At the GGA-PBE level, C₆HfSi₅ (P3m1, No. 156) shows a unit cell volume of 136.3 Å³ and a number of formula units Z of 1. At the r2SCAN+D3(BJ)-ATM level, Ca5Mg (P-6m2) shows a conventional cell volume (Z = 1) of 235.5 Å³. According to r²SCAN, RhSi₂Y (Cmcm, No. 63) has a volume of the unit cell (Z = 4) of 282.7 Å³. At the GGA-PBEsol level, α-Li₃N shows a unit cell volume of 43.32 Å³, a number of atoms in the cell of 4 and a volume per atom of 10.83 Å³. According to GGA-PBEsol, AlCoCr₆ (P4/mmm, No. 123) (remark: doubtful) has a volume of the unit cell (8 atoms) of 92.08 Å³ and a volume per atom of 11.51 Å³. According to r²SCAN, FeGe₂Mn (P6/mmm, No. 191) has a volume of the conventional unit cell of 178.6 Å³ and a number of atoms in the cell of 12. According to GGA-PBE, HfO₈Ti₂Zr (I4̄, No. 82) has a unit cell volume (24 atoms) of 261.9 Å³. At the r²SCAN level, AlNiYb (P6̄2m, No. 189) shows a volume of the conventional unit cell (Z = 3) of 157.6 Å³ and a volume per atom of 17.51 Å³.